Task: estimate the r2SCAN+U result for MnSb2O6 (space group P-31m) (at 600 K).
Answer: lattice thermal conductivity (a) 5.9 W/(m K), lattice thermal conductivity (b) 5.9 W/(m K) and lattice thermal conductivity (c) 3.0 W/(m K)

Task: estimate the r2SCAN result for AlCr4S8 (space group F-43m) (at 300 K) (remark: metallic, and in good metals electrons carry most of the heat; the lattice part leaves out scattering by electrons, so may be too high).
Answer: lattice thermal conductivity 5.9 W/(m K), isotopically pure lattice thermal conductivity 6.0 W/(m K), lattice thermal conductivity in 100 nm grains 3.7 W/(m K), lattice thermal diffusivity 3.0 mm²/s, isochoric heat capacity 1.96 MJ/(m³ K) and heat capacity weighted anharmonic linewidth percent of frequency 0.84

Q: What does r2SCAN+U give for NaTiF4 (space group Pbcn) (at 300 K)?
A: The lattice thermal conductivity (a) is 2.5 W/(m K), the lattice thermal conductivity (b) is 3.1 W/(m K) and the lattice thermal conductivity (c) is 1.5 W/(m K).

Task: estimate the r2SCAN result for C2AS (space group P2_1) (at 300 K).
Answer: lattice thermal conductivity (a) 1.5 W/(m K), lattice thermal conductivity (b) 2.3 W/(m K) and lattice thermal conductivity (c) 2.1 W/(m K)

Q: What does r2SCAN+U give for Ba4CaMn2MoO12 (space group R3m) (at 300 K)?
A: The lattice thermal conductivity is 1.3 W/(m K), the isotopically pure lattice thermal conductivity is 1.3 W/(m K), the lattice thermal conductivity in 100 nm grains is 1.2 W/(m K), the lattice thermal diffusivity is 0.56 mm²/s, the isochoric heat capacity is 2.30 MJ/(m³ K) and the heat capacity weighted anharmonic linewidth percent of frequency is 4.0.

Task: estimate the r2SCAN result for CuMnSnS4 (space group Imma) (at 300 K) (remark: metallic, and in good metals electrons carry most of the heat; the lattice part leaves out scattering by electrons, so may be too high).
Answer: lattice thermal conductivity (a) 4.9 W/(m K), lattice thermal conductivity (b) 6.1 W/(m K) and lattice thermal conductivity (c) 5.0 W/(m K)

Q: What does r2SCAN give for TiS (space group P63/mmc) (at 600 K) (remark: metallic, and in good metals electrons carry most of the heat; by r2SCAN, their part is 14 W/(m K) at 300 K; the lattice part leaves out scattering by electrons, so may be too high)?
A: The lattice thermal conductivity is 12 W/(m K), the isotopically pure lattice thermal conductivity is 12 W/(m K), the lattice thermal conductivity in 100 nm grains is 8.3 W/(m K), the lattice thermal diffusivity is 4.3 mm²/s, the isochoric heat capacity is 2.70 MJ/(m³ K) and the heat capacity weighted anharmonic linewidth percent of frequency is 1.4.

Task: estimate the r2SCAN result for NaZnSiO3(OH) (space group P212121) (at 300 K).
Answer: lattice thermal conductivity (a) 2.3 W/(m K), lattice thermal conductivity (b) 1.7 W/(m K) and lattice thermal conductivity (c) 1.8 W/(m K)